DFT results

Compound & Symmetry & Theory & Real part of the dielectric constant at a wavelength of 633 nm & Im(ε) at 633 nm \\
\hline
In$_{3}$Lu$_{5}$ & P6$_{3}$/mcm & DFT-r2SCAN & -2.7 & 19 \\
Al$_{4}$Ca$_{3}$Si$_{6}$ & P$\bar{3}$m1 & DFT-r2SCAN & 17 & 11 \\
Ta$_{2}$Ti$_{3}$B$_{6}$ & Cmmm & DFT-r2SCAN & 5.5 & 22 \\
Pd$_{2}$NpSi$_{2}$ & I4/mmm & DFT-r2SCAN & -3.4 & 13 \\
La$_{5}$P$_{4}$S & I4/mmm & r2SCAN+rVV10 & 7.9 & 7.1 \\
Hf2SnB & P63/mmc & DFT-r2SCAN & 3.5 & 18 \\
CuPd$_{6}$Mg$_{5}$ & Immm & DFT-r2SCAN & -10 & 12 \\
Cu2AsSe4 & P-42m & DFT-r2SCAN & 4.2 & 5.9 \\
Al$_{7}$AuLa$_{2}$ & P$\bar{4}$m2 & DFT-r2SCAN & -4.6 & 31 \\
YAg6Al6 & Immm & DFT-r2SCAN & -9.0 & 29 \\
Sc$_{6}$CP$_{2}$S$_{3}$ & C2/m & DFT-r2SCAN & 8.8 & 3.2 \\
Ir$_{2}$Ti$_{3}$Si$_{3}$ & Cmcm & DFT-r2SCAN & 4.3 & 24 \\
Cu$_{2}$LaSrSi$_{2}$ & P$\bar{3}$m1 & DFT-r2SCAN & -2.0 & 13 \\
Ru$_{2}$MgCa$_{2}$ & Immm & DFT-r2SCAN & 6.4 & 24 \\
HfTiN2 & P63/mmc & DFT-r2SCAN & -11 & 31 \\
Sr3Zn2Al9 & Immm & DFT-r2SCAN & -4.9 & 29 \\